{"formula": "CaLa3Au2", "sg": "Pmc21", "xc": "r2SCAN", "main component Vzz of the EFG tensor at Ca [×10²¹ V/m²]": -0.64, "(Vxx − Vyy)/Vzz at the Ca site": 0.01, "magnitude of CQ(Ca) [MHz]": 0.634, "highest-frequency Ca NQR line [MHz]": 0.136}
{"formula": "Br₂F₂K₂Ni", "sg": "C2/m", "xc": "PBEsol+U", "remark": "doubtful", "conduction-band effective mass [m0]": 2.38}
{"formula": "a-Dy₀.₇Ga₀.₃O₁.₅/GaN insulator-semiconductor interface", "xc": "r2SCAN with hybrid band edges", "remark": "a learned potential made the glass; 4f levels left out", "valence band offset (barrier for holes from GaN into Dy₀.₇Ga₀.₃O₁.₅) [eV]": 1.251}
{"formula": "AsLa₃Te₂", "sg": "C2/m", "xc": "r2SCAN+rVV10", "bulk modulus B0 [GPa]": 63}
{"formula": "BaInP₂Rb", "sg": "C2/m", "xc": "HSE06", "computed smallest valence-to-conduction band separation at the same k-point [eV]": 1.06, "computed fundamental gap including spin–orbit effects [eV]": 1.02}
{"formula": "Ru2As3", "sg": "C2/m", "xc": "r2SCAN", "ε1 at 633 nm": 13, "imaginary part of the dielectric constant at a wavelength of 633 nm": 20}
{"formula": "Ni₂SbTe", "sg": "Pbcm", "case": "121Sb Mössbauer spectrum", "xc": "r2SCAN", "δ(Sb) relative to InSb [mm/s]": -0.03, "quadrupole coupling eQV_zz at the Sb site [mm/s]": -4.38, "main component Vzz of the EFG tensor at Sb [×10²¹ V/m²]": 9.99, "(Vxx − Vyy)/Vzz at the Sb site": 0.20}
{"formula": "CuO₃Ta", "sg": "R3̄c", "xc": "r2SCAN", "mean atomic volume [Å^3/atom]": 11.0}
{"formula": "Ag2CuAsSe4", "sg": "I-4", "case": "holes", "xc": "r2SCAN+SOC", "remark": "The undoped crystal's own electrons and holes change the coefficient by 10 μV/K or more up to 10¹⁹ per cm³ at 300 K, up to 10²⁰ at 600 K and up to 10²⁰ at 900 K, and the second set's often at heavier doping and lower temperature too. Those values, of which some even have their sign reversed, hang on the gap, and on giving electrons and holes the same relaxation time. r2SCAN can close a real gap. HSE06 gives these bands a gap of 0.41 eV", "thermoelectric power (TEP) at 900 K with doping of 1e+18 per cubic centimetre [μV/K]": 1, "thermoelectric power (TEP) at 900 K with doping of 1e+19 per cubic centimetre [μV/K]": 12, "thermoelectric power (TEP) at 900 K with doping of 1e+20 per cubic centimetre [μV/K]": 110, "thermoelectric power (TEP) at 900 K with doping of 1e+21 per cubic centimetre [μV/K]": 142}
{"formula": "BaSe2", "sg": "C2/c", "case": "at 300 K", "xc": "r2SCAN+rVV10", "ω at 50% κph accumulation [cm⁻¹]": 36, "ω at 90% κph accumulation [cm⁻¹]": 84}
{"formula": "quadruple perovskite Cu₃Mn₄O₁₂Th", "xc": "r2SCAN+U", "position of the reflectivity dip [nm]": 580, "minimum reflectance of the dip [%]": 15}
{"formula": "CaIrSn2", "sg": "Cmcm", "xc": "r2SCAN", "ħΩ_p [eV]": 4.0, "RMS Fermi speed [×10⁶ m/s]": 0.63, "N(EF) for both spins [per eV per atom]": 0.34, "dimensionless electron–phonon coupling (EPC) strength λ": 0.31, "transport EPC parameter": 0.30, "phonon energy at which the cumulative transport electron-phonon coupling reaches half its total [meV]": 13}
{"formula": "Ca2Mg6Zn", "sg": "C2/m", "xc": "r2SCAN", "ε1 at 633 nm": -17, "imaginary part of the dielectric constant at a wavelength of 633 nm": 10}
{"formula": "Sr2CeMnO6", "sg": "P21/c", "xc": "r2SCAN+U", "ΔE_hull [meV/atom]": 47, "density ρ [g/cm^3]": 5.76}
{"formula": "VSe2", "sg": "P-6m2", "case": "Bi substituting for Se (site 1 of 4), 1 in 24", "xc": "rVV10", "cell length a [Å]": 3.411, "unit cell dimension c [Å]": 25.08, "average nearest-neighbor distance at the 3-coordinate dopant site [Å]": 2.946, "relative change in volume per atom [%]": 0.952}
{"formula": "BeMgP₄Si₂", "sg": "I4̄", "xc": "r2SCAN", "cell length a [Å]": 5.367, "unit cell dimension c [Å]": 10.40}
{"formula": "Fm-3m Au(111) on C2/c Al2Ge2O7(11-1)", "xc": "r2SCAN+rVV10", "minimum interfacial distance [Å]": 2.51, "interface dipole barrier [eV]": 0.04}
{"formula": "Im-3m Nb(110) on Pnma SnS(100)", "xc": "r2SCAN+rVV10 with HSE06 band edges", "remark": "this method failed a lab check: a barrier's change between two metals on one substrate", "electron injection barrier [eV]": 0.712, "hole injection barrier [eV]": 0.517}
{"formula": "Cu₂HgSeSnTe₃", "sg": "Cm", "case": "electrons", "xc": "HSE06+SOC", "thermoelectric power (TEP) at 900 K with doping of 1e+18 per cubic centimetre [μV/K]": -105, "thermoelectric power (TEP) at 900 K with doping of 1e+19 per cubic centimetre [μV/K]": -158, "thermoelectric power (TEP) at 900 K with doping of 1e+20 per cubic centimetre [μV/K]": -113}
{"formula": "B₂Ba₂CuO₆", "sg": "C2/m", "case": "temperature: 300 K", "xc": "r2SCAN", "median mean free path of heat-carrying phonons [nm]": 13, "median speed of heat-carrying phonons [km s⁻¹]": 2.4, "median relaxation time of heat-carrying phonons [ps]": 5.8}
{"formula": "1L-GaS contacted by Cu(111)", "xc": "r2SCAN+rVV10 with HSE06 band edges", "remark": "this method failed a lab check: a barrier's change between two contacts, against spectra", "electron injection barrier [eV]": 0.554, "hole injection barrier [eV]": 2.721}
{"formula": "TiC(100) [Fm3̄m] on top of TiW(100) [Fd3̄m] [bcc (100)]", "xc": "r2SCAN+rVV10", "work of separation (WoS) [J/m²]": 5.02, "minimum interfacial distance [Å]": 2.01, "contact potential [eV]": 0.82}
{"formula": "CTa₇", "sg": "C2/m", "xc": "r2SCAN", "density ρ [g/cm^3]": 15.90, "formation energy ΔEcp relative to the most competing phases [meV/atom]": 91, "cohesive energy [eV atom⁻¹]": 8.09, "N(EF) [per eV per atom]": 0.73}
{"formula": "IrNiTa", "sg": "P6₃/mmc", "xc": "r2SCAN", "reflectivity at 450 nm [%]": 54, "reflectivity at 550 nm [%]": 44, "reflectivity at 633 nm [%]": 48, "reflectivity at 650 nm [%]": 49}
{"formula": "melt-quenched amorphous Ge₀.₃₁As₀.₃₁S₀.₃₈", "xc": "r2SCAN+rVV10", "remark": "a learned potential made the glass", "density ρ [g/cm^3]": 3.84}
{"formula": "Al₂NiTm", "sg": "Cmcm", "xc": "r2SCAN", "average net Bader charge per Tm atom [e]": 1.48, "average net Bader charge per Ni atom [e]": -3.16, "average net Bader charge per Al atom [e]": 0.84}
{"formula": "CrF₄Na₂", "sg": "P2₁/c", "case": "temperature: 300 K", "xc": "r2SCAN+U", "lattice thermal conductivity κL [W/m·K]": 1.9, "phonon thermal conductivity of the isotopically pure crystal [W/m·K]": 1.9, "κ_lat (grain size 100 nm) [W/m·K]": 1.7, "phonon thermal diffusivity Dph [mm²/s]": 0.66, "ρc_v [MJ/(m³ K)]": 2.89, "heat-capacity-weighted anharmonic phonon linewidth as a percentage of frequency": 6.8}
{"formula": "C₁₇H₂₃NO₄", "sg": "P1", "xc": "r2SCAN+rVV10", "effective electron mass at 2° to the a direction [m0]": 1.1, "electron effective mass at 7° from the normal to the ac plane [m0]": 2.2}
{"formula": "BaMgO₇Si₂Sr", "sg": "P2₁", "case": "electrons", "xc": "HSE06+SOC", "thermoelectric power (TEP) at 300 K with doping of 1e+18 per cubic centimetre [μV/K]": -392, "thermoelectric power (TEP) at 300 K with doping of 1e+19 per cubic centimetre [μV/K]": -203, "thermoelectric power (TEP) at 300 K with doping of 1e+20 per cubic centimetre [μV/K]": -63}
{"formula": "CsCuLa₂Se₄", "sg": "Cmcm", "case": "temperature: 300 K", "xc": "r2SCAN+rVV10", "intragrain lattice thermal conductivity along a for a grain size of 100 nm [W/m·K]": 1.9, "intragranular κ_lat along the b axis (grain size 100 nm) [W/m·K]": 1.0, "lattice contribution to the thermal conductivity along c within one grain of size 100 nm [W/m·K]": 1.2}
{"formula": "Mn2CoGa3", "sg": "P4/mmm", "xc": "r2SCAN", "formation energy [eV atom⁻¹]": -0.20}
{"formula": "Co₂InLa₂", "sg": "Pbam", "xc": "r2SCAN", "distance between nearest cobalt atoms [Å]": 2.25, "shortest Co–In bond length [Å]": 2.99, "shortest La–Co bond length [Å]": 3.00}